compound & symmetry & functional & remark & total spin moment [μB per formula unit] \\
\hline
BeO & Cmc2$_{1}$ & r²SCAN & - & 0.00 \\
RuGa$_{12}$ & Im$\bar{3}$m & r²SCAN & - & 0.00 \\
Nd$_{2}$B$_{3}$C$_{2}$ & Cmmm & r²SCAN & 4f moments left out & 0.00 \\
K2BC3F & Pmm2 & HSE & - & 0.00 \\
Sr2In & P63/mmc & r²SCAN & - & 0.8 \\
GdGaAl & P$\bar{6}$m2 & r²SCAN & - & 0.00 \\
MoAl$_{15}$C$_{8}$ & P3m1 & r²SCAN & - & 0.00 \\
La$_{2}$Rh$_{2}$O$_{7}$ & Fd$\bar{3}$m & r²SCAN & - & 2.00 \\
LiCa$_{3}$OsO$_{6}$ & R$\bar{3}$c & vdW-DF-cx & in its own antiferromagnetic order & 0.00 \\
BaSrMg$_{2}$Ta$_{2}$N$_{6}$ & Amm2 & r²SCAN & - & 0.00 \\
AgZnGaTe$_{3}$ & Cm & HSEsol & - & 0.00 \\
Sc$_{2}$CBr$_{2}$ & P3m1 & r2SCAN+rVV10 & - & 0.00 \\
Rb$_{2}$NiO$_{2}$ & I4/mmm & r²SCAN & other calculations of this phase find no net moment & 2.0 \\
Fe$_{2}$Pt$_{3}$Cu$_{2}$ & C2/m & optPBE-vdW & another spin order may be lower & 6.35 \\
Ag$_{2}$HfTiO$_{2}$(AsO$_{4}$)$_{2}$ & Pna2$_{1}$ & r2SCAN+rVV10 & - & 0.00 \\
Gd$_{2}$Fe$_{17}$C$_{3}$ & R$\bar{3}$m & PBE+U & - & 20.37 \\
VSe2 & P63mc & r2SCAN+D3(BJ) & another spin order may be lower & 1.00 \\
MoS$_{3}$Cl & C2 & r2SCAN+D4 & - & 0.00 \\
ScHf$_{3}$C$_{3}$N & I4mm & r²SCAN & - & 0.00 \\
NaTiNBr & R3m & revPBE & another spin order may be lower & 0.99 \\
cubic Laves phase HfCo$_{2}$ & - & LDA & - & 0.00 \\
FePd$_{9}$Zn$_{2}$ & P4/mmm & r²SCAN & another spin order may be lower & 4.90 \\
Ti4O3N & Pm-3m & r²SCAN & - & 0.25 \\
NbVO$_{4}$ & Pmc2$_{1}$ & r2SCAN-L & another spin order may be lower & 2.00 \\